Simulation summary

HfPdAu$_{6}$ [C2, #5]
functional: GGA-PBEsol
DOS within ~0.4 eV of E$_{F}$: 0.406 states/eV per atom
configurational energy relative to the ordered C2/m structure containing 50% unlike pairs: 7.598 meV atom⁻¹